DFT results

Ga8P3Sb5 (P3m1, No. 156) | PET-OMAD-S (machine-learned potential) | unit-cell volume: 402.5 Å³ | number of atoms in the cell: 16 | volume per atom: 25.15 Å³
Si3CSn2 (Imm2, No. 44) | r²SCAN | unit cell volume: 247.7 Å³ | number of atoms in the cell: 12
gadolinium ruthenium silicide (GdRu2Si2) (I4/mmm, No. 139) | r²SCAN | unit-cell volume (10 atoms): 167.8 Å³
Ta-Ni-Co compound TaNiCo2 (P4/mmm, No. 123) | PBEsol | unit cell volume (4 atoms): 46.67 Å³
Pd-Pt-Cu compound Pd5PtCu2 (I4/mmm, No. 139) | r²SCAN | unit-cell volume: 225.9 Å³ | number of atoms in the cell: 16
B2 AgLi | MACE-MPA-0 (machine-learned potential) | cell volume V (2 atoms): 32.18 Å³
Sr-Ca-Pt compound Sr2Ca3Pt2 (C2/m, No. 12) | LDA | cell volume V: 397.2 Å³ | number of formula units Z: 2
HfTi2GeO8 (Pm) | SevenNet-l3i5 (machine-learned potential) | unit cell volume (12 atoms): 211.2 Å³ | volume per atom: 17.60 Å³
Cu-In-Sn compound Cu6InSn (P-6m2, No. 187) | PBEsol | unit cell volume (Z = 1): 109.9 Å³
ZrCoZn (P21/m) | r²SCAN | unit-cell volume: 91.06 Å³ | number of formula units Z: 2 | volume per atom: 15.18 Å³
TiBi24Sb7Te48 (Cm, No. 8) | r2SCAN+rVV10 | conventional cell volume (160 atoms): 5693 Å³
indium rhenium nitride (InRe3N6) (I41/amd, No. 141) | r²SCAN | unit cell volume (40 atoms): 902.4 Å³